DFT results

* monoclinic Sr4As2ClBr (P2/m, No. 10): rev-vdW-DF2 unit cell volume 256.4 Å³, number of formula units Z 1, volume per atom 32.05 Å³
* tetragonal VCuCd2 (P4/mmm, No. 123): LAK cell volume V 73.99 Å³, number of formula units Z 1, volume per atom 18.50 Å³
* hexagonal Ba9Ge3N10 (P6_3/m, No. 176): r2SCAN meta-GGA cell volume (Z = 2) 961.4 Å³, volume per atom 21.85 Å³
* tetragonal Ta3Ge2 (P4/mbm, No. 127): r2SCAN meta-GGA unit cell volume 164.8 Å³, number of atoms in the cell 10